r²SCAN gives MnFeAsO6 (space group P-421m) a ρ of 5.46 g/cc, a signed distance to the hull of all other phases (positive above) of 25 meV atom⁻¹ and a cohesion energy of 4.71 eV/atom.